Im-3m W (110)/Cmcm SnSe (010)
functional: r2SCAN+rVV10
remark: this method failed a lab check: work of separation
work of separation (WoS): 2.01 J/m^2

Pm-3m PaIr3 (100)/P4/mmm FePt (001)
functional: r2SCAN+rVV10
work of separation (WoS): 6.16 J/m^2
shortest distance across the interface: 2.61 Å
contact potential: 0.599 eV

R-3c InF3 (01-12)/P-4m2 AlGaAs2 (100) [zincblende (110)]
functional: r2SCAN+rVV10
work of separation (WoS): 1.31 J/m^2
shortest distance across the interface: 1.74 Å
interfacial dipole energy: -0.322 eV

I41/amd Sn(101) on P63/mmc Ti2GaN(0001), fit 3
functional: r2SCAN+rVV10
work of separation (WoS): 3.14 J/m^2
shortest distance across the interface: 2.80 Å
contact potential: -0.743 eV